r2SCAN+U predicts that Mn3Pd7O20 (P2/m, no. 10) has a unit cell volume (Z = 1) of 339.3 Å³.
PET-OMAD-S (machine-learned potential) gives CuCdGaS3 (Cm, no. 8) a cell volume V of 242.6 Å³ and a number of atoms in the cell of 12.
r2SCAN-L predicts that CsO4I (F-43m, no. 216) has a cell volume (24 atoms) of 586.6 Å³.
r2SCAN+D3(BJ)-ATM+SOC predicts that Cr3Si-type Mo3Si has a unit cell volume (Z = 2) of 115.7 Å³ and a volume per atom of 14.46 Å³.
r2SCAN+rVV10 gives Ag2CoSnS4 (I-4) a cell volume (16 atoms) of 354.9 Å³.
r2SCAN+rVV10 predicts that NiTe2 (C2/c, no. 15) has a cell volume of 343.0 Å³ and a number of formula units Z of 4.
DFT-r2SCAN gives IrAu5 (P-1) (remark: doubtful) a volume of the unit cell (6 atoms) of 101.7 Å³.
HSE03 gives La2Cd4Zn2GaSn (C222) a unit cell volume (20 atoms) of 482.0 Å³.